NbPdSbO5 in Pm, No. 6 by r2SCAN+rVV10 => Fröhlich α_e 1.26, E_b of the large electron polaron 81.6 meV, Fröhlich coupling constant for holes 2.45, large hole polaron binding energy 152.8 meV, average energy of the polar LO modes 61 meV, zero-frequency permittivity ε(0) used in polaron modelling 17.0